Calculated properties

Na3AcO3 in No. 221 by r2SCAN meta-GGA → nearest-neighbour bond length d(Ac–O) 2.50 angstrom, nearest-neighbour bond length d(Na–O) 2.50 angstrom
La4RuSeS2 in No. 10 by r2SCAN+rVV10 → nearest-neighbour bond length d(La–Ru) 2.75 angstrom, nearest-neighbour bond length d(La–S) 2.92 angstrom, nearest-neighbour bond length d(La–Se) 3.01 angstrom
Zr3VPd12 in P4/mmm by r2SCAN meta-GGA → Pd–Pd nearest-neighbor distance 2.77 angstrom, nearest-neighbour bond length d(V–Pd) 2.77 angstrom, nearest-neighbour bond length d(Zr–Pd) 2.78 angstrom
Cr8Mn in No. 139 by r2SCAN meta-GGA → Cr–Cr nearest-neighbor distance 2.56 angstrom, nearest-neighbour bond length d(Cr–Mn) 2.58 angstrom
Rb2ErTmSe4 in No. 10 by r2SCAN+rVV10 → nearest-neighbour bond length d(Tm–Se) 2.84 angstrom, nearest-neighbour bond length d(Er–Se) 2.85 angstrom, nearest-neighbour bond length d(Rb–Se) 3.39 angstrom
Na2Tl3AgBr6 in No. 12 by r2SCAN+rVV10 → nearest-neighbour bond length d(Ag–Br) 2.86 angstrom, nearest-neighbour bond length d(Na–Br) 2.95 angstrom, nearest-neighbour bond length d(Tl–Br) 3.25 angstrom
double perovskite Cs2BiCuCl6 by r2SCAN+rVV10 → nearest-neighbour bond length d(Cu–Cl) 2.49 angstrom, nearest-neighbour bond length d(Bi–Cl) 2.72 angstrom, nearest-neighbour bond length d(Cs–Cl) 3.68 angstrom
RbCaCeBr6 in No. 163 by r2SCAN+U → nearest-neighbour bond length d(Ca–Br) 2.90 angstrom, nearest-neighbour bond length d(Ce–Br) 2.93 angstrom, nearest-neighbour bond length d(Rb–Br) 3.46 angstrom
Nb4W2Ge3C3 in No. 15 by r2SCAN meta-GGA → nearest-neighbour bond length d(W–C) 2.11 angstrom, nearest-neighbour bond length d(Nb–C) 2.20 angstrom, nearest-neighbour bond length d(W–Ge) 2.68 angstrom
KSr2NpBr8 in No. 10 by r2SCAN+U → nearest-neighbour bond length d(Np–Br) 2.89 angstrom, nearest-neighbour bond length d(Sr–Br) 3.00 angstrom, nearest-neighbour bond length d(K–Br) 3.16 angstrom
Ni4RuZn5 in Pmmm by r2SCAN meta-GGA → nearest-neighbour bond length d(Ni–Zn) 2.47 angstrom, nearest-neighbour bond length d(Ru–Zn) 2.60 angstrom
Hf2Fe3Ir in No. 166 by r2SCAN meta-GGA → Fe–Fe nearest-neighbor distance 2.49 angstrom, nearest-neighbour bond length d(Fe–Ir) 2.56 angstrom, nearest-neighbour bond length d(Hf–Ir) 2.93 angstrom
Zr3Ag in No. 44 by r2SCAN meta-GGA → nearest-neighbour bond length d(Zr–Ag) 2.91 angstrom
LaNi2Al10 in No. 63 by r2SCAN meta-GGA → nearest-neighbour bond length d(Ni–Al) 2.56 angstrom, Al–Al nearest-neighbor distance 2.61 angstrom, nearest-neighbour bond length d(La–Al) 3.17 angstrom
NdMnSi2 in Cmcm by r2SCAN meta-GGA → Si–Si nearest-neighbor distance 2.37 angstrom, nearest-neighbour bond length d(Mn–Si) 2.45 angstrom, nearest-neighbour bond length d(Nd–Si) 3.13 angstrom
MoPd2Au in P4/mmm by r2SCAN meta-GGA → nearest-neighbour bond length d(Mo–Pd) 2.74 angstrom, Au–Au nearest-neighbor distance 2.77 angstrom
C7H11MnN5O7 in No. 2 by r2SCAN+rVV10 → nearest-neighbour bond length d(O–H) 0.97 angstrom, nearest-neighbour bond length d(N–H) 1.02 angstrom, nearest-neighbour bond length d(C–H) 1.08 angstrom, nearest-neighbour bond length d(C–O) 1.24 angstrom, nearest-neighbour bond length d(C–N) 1.33 angstrom, nearest-neighbour bond length d(Mn–O) 2.10 angstrom
PbTe3 in P4/mmm by r2SCAN+rVV10 → nearest-neighbour bond length d(Pb–Te) 3.21 angstrom, Te–Te nearest-neighbor distance 3.21 angstrom
NiMn2O4 in P1 by r2SCAN+U → nearest-neighbour bond length d(Mn–O) 1.88 angstrom, nearest-neighbour bond length d(Ni–O) 1.97 angstrom
Rb3Tl3CdBr8 in No. 166 by r2SCAN+rVV10 → nearest-neighbour bond length d(Cd–Br) 2.82 angstrom, nearest-neighbour bond length d(Tl–Br) 3.30 angstrom, nearest-neighbour bond length d(Rb–Br) 3.36 angstrom
CsYMgSe3 in Cmcm by r2SCAN+rVV10 → nearest-neighbour bond length d(Mg–Se) 2.52 angstrom, nearest-neighbour bond length d(Y–Se) 2.89 angstrom, nearest-neighbour bond length d(Cs–Se) 3.62 angstrom
Tb3AcS6 in No. 11 by r2SCAN+rVV10 → nearest-neighbour bond length d(Tb–S) 2.66 angstrom, nearest-neighbour bond length d(Ac–S) 3.03 angstrom
CaPdPt2 in No. 166 by r2SCAN meta-GGA → Pt–Pt nearest-neighbor distance 2.66 angstrom, nearest-neighbour bond length d(Pd–Pt) 2.67 angstrom, nearest-neighbour bond length d(Ca–Pt) 3.06 angstrom, nearest-neighbour bond length d(Ca–Pd) 3.09 angstrom
ZrNb4 in No. 12 by r2SCAN meta-GGA → Nb–Nb nearest-neighbor distance 2.83 angstrom, nearest-neighbour bond length d(Zr–Nb) 2.94 angstrom
La2GeNbN5 in No. 36 by r2SCAN meta-GGA → nearest-neighbour bond length d(Ge–N) 1.84 angstrom, nearest-neighbour bond length d(Nb–N) 1.86 angstrom, nearest-neighbour bond length d(La–N) 2.46 angstrom
SrZnAl3 in I4mm by r2SCAN meta-GGA → nearest-neighbour bond length d(Zn–Al) 2.57 angstrom, nearest-neighbour bond length d(Sr–Zn) 3.29 angstrom
Y2RhGe in P21/m by r2SCAN meta-GGA → nearest-neighbour bond length d(Rh–Ge) 2.67 angstrom, nearest-neighbour bond length d(Y–Rh) 2.89 angstrom
Ce2Ni5Zn2 in R-3m by r2SCAN meta-GGA → Ni–Ni nearest-neighbor distance 2.46 angstrom, Zn–Zn nearest-neighbor distance 2.50 angstrom, nearest-neighbour bond length d(Ni–Zn) 2.53 angstrom, nearest-neighbour bond length d(Ce–Ni) 2.82 angstrom
Sc5Ga2Te2 in No. 64 by r2SCAN meta-GGA → Ga–Ga nearest-neighbor distance 2.66 angstrom, nearest-neighbour bond length d(Sc–Ga) 2.82 angstrom, nearest-neighbour bond length d(Sc–Te) 2.98 angstrom
K4NaHg3F12 in Im-3m by r2SCAN meta-GGA → nearest-neighbour bond length d(Hg–F) 2.18 angstrom, nearest-neighbour bond length d(Na–F) 2.26 angstrom, nearest-neighbour bond length d(K–F) 3.14 angstrom
Pd(IO3)2 in No. 61 by r2SCAN+rVV10 → nearest-neighbour bond length d(I–O) 1.82 angstrom, nearest-neighbour bond length d(Pd–O) 2.00 angstrom
AuIn4S3 in No. 59 by r2SCAN+rVV10 → nearest-neighbour bond length d(In–S) 2.55 angstrom, nearest-neighbour bond length d(Au–In) 2.65 angstrom